DFT results

formula, space group, theory, result
Sc3Pt4In, R-3m, PBEsol, cell volume V (hexagonal axes) 415.5 Å³; number of formula units Z 3
Ca4MgIr2ICl, "I4/mcm, #140", r2SCAN, cell volume V (Z = 4) 922.3 Å³
Cd8TeSe7, F-43m, HSE06, cell volume V 1901 Å³; number of formula units Z 4
beta-iron phosphate, -, r2SCAN, cell volume V (Z = 3) 288.0 Å³; volume per atom 16.00 Å³
Sb3Te2Se2, "C2/m, #12", r²SCAN+rVV10, cell volume V (Z = 2) 427.6 Å³
HfNbO4, "P-4m2, #115", SevenNet-0 (machine-learned potential), cell volume V (Z = 1) 67.47 Å³
CsInNb2O7, P4/mmm, PBEsol, cell volume V (11 atoms) 165.9 Å³
Zr3IrCoNiAl3, "P-6, #174", r2SCAN, cell volume V 145.9 Å³; number of formula units Z 1